Computed values

Formula & Symmetry & Case & Theory & Result \\
\hline
CdTh$_{5}$Ge$_{4}$ & No. 160 & - & r2SCAN+rVV10 & theoretical band-gap energy 0.00 eV \\
C12H8AgF6N6P & P-1 & - & r2SCAN+rVV10 & N 2p PDOS per atom integrated over occupied states 3.1; mean energy of the filled nitrogen 2p states measured from the valence band edge -5.43 eV; H 1s PDOS per atom integrated over occupied states 0.6; mean energy of the filled hydrogen 1s states measured from the valence band edge -6.72 eV; F 2p PDOS per atom integrated over occupied states 5.4; mean energy of the filled fluorine 2p states measured from the valence band edge -6.11 eV \\
AgIF$_{6}$ & No. 225 & - & HSE06 & theoretical minimum vertical gap between the valence and conduction bands 4.09 eV; theoretical energy gap including spin-orbit interaction 3.06 eV; theoretical spin-orbit-corrected direct band-gap energy 3.51 eV \\
Li2CoSnO4 & C2 & - & r2SCAN+U & Co 3d PDOS per atom integrated over occupied states 7.2; mean energy of the filled cobalt 3d states measured from the valence band edge -2.48 eV; Sn 5s PDOS per atom integrated over occupied states 0.6; mean energy of the filled tin 5s states measured from the valence band edge -7.27 eV; Sn 5p PDOS per atom integrated over occupied states 0.9; mean energy of the filled tin 5p states measured from the valence band edge -5.04 eV \\
LuSeO$_{3}$F & No. 14 & - & r2SCAN & fluorine electric field gradient (V$_{zz}$) 4.32 ×10²¹ V/m²; EFG asymmetry parameter η at the F site 0.53 \\
4H-silicon carbide & - & Mg–vacancy complex (MgSi–VC) & HSE06 & association energy (isolated defects minus complex) for (Mg$_{\mathrm{Si}}$–V$_{\mathrm{C}}$)$^{1+}$ from Mg$_{\mathrm{Si}}^{1-}$ + V$_{\mathrm{C}}^{2+}$ 2.54 eV; association energy (isolated defects minus complex) for (Mg$_{\mathrm{Si}}$–V$_{\mathrm{C}}$)$^{0}$ from Mg$_{\mathrm{Si}}^{2-}$ + V$_{\mathrm{C}}^{2+}$ 3.36 eV; association energy (isolated defects minus complex) for (Mg$_{\mathrm{Si}}$–V$_{\mathrm{C}}$)$^{1-}$ from Mg$_{\mathrm{Si}}^{2-}$ + V$_{\mathrm{C}}^{1+}$ 2.77 eV; association energy (isolated defects minus complex) for (Mg$_{\mathrm{Si}}$–V$_{\mathrm{C}}$)$^{2-}$ from Mg$_{\mathrm{Si}}^{2-}$ + V$_{\mathrm{C}}^{0}$ 1.66 eV \\
CuK$_{2}$P$_{2}$O$_{7}$ & No. 113 & - & r2SCAN+U & E$_{form}$ -2.29 eV/atom \\
RuMoWV & No. 216 & - & r2SCAN & V magnetic moment 0.55 μB; W magnetic moment 0.08 μB; Mo magnetic moment -0.14 μB; Ru magnetic moment -0.03 μB \\
Pa$_{3}$ScN$_{4}$ & No. 129 & - & r2SCAN & E$_{form}$ -1.83 eV/atom \\
GeAsSe & No. 12 & - & r2SCAN+rVV10 & exfoliation energy normalised by in-plane area 21.7 meV Å⁻²; E$_{exfoliation}$ 94 meV per atom; ionisation energy of the monolayer 4.91 eV; monolayer electron affinity χ 4.06 eV \\
PdCo$_{2}$K$_{2}$O$_{6}$ & No. 12 & - & r2SCAN+U & potassium electric field gradient (V$_{zz}$) -5.79 ×10²¹ V/m²; EFG asymmetry parameter η at the K site 0.04; K NQCC (absolute value) 8.44 MHz; highest K NQR frequency 4.22 MHz; cobalt electric field gradient (V$_{zz}$) -0.86 ×10²¹ V/m²; EFG asymmetry parameter η at the Co site 0.12 \\
PbLi$_{2}$Cl$_{4}$ & No. 122 & - & r2SCAN & m$_{e}$* 0.98 m_e \\
Ba2CuScO4 & P4/mmm & - & r2SCAN & n-type DOS effective mass 2.7 m_e; effective conduction band density of states (300 K) 1.1e+20 cm^-3; energy offset of the second conduction band from the first 1.28 eV; hole effective mass 4.0 m_e; hole density-of-states effective mass 7.9 m_e; effective density of states at the valence band edge at 300 K 5.5e+20 cm^-3 \\
ordered Mg$_{0.5}$Zn$_{0.5}$Se & No. 33 & - & HSE06 & theoretical band-gap energy 3.13 eV \\
Zr$_{3}$Si$_{4}$C$_{7}$ & No. 160 & - & SevenNet-0 (machine-learned potential) & E$_{form}$ -0.11 eV/atom \\
Sn$_{2}$Ni$_{5}$Li$_{5}$O$_{12}$ & No. 5 & - & HSE06 & theoretical band-gap energy 1.96 eV \\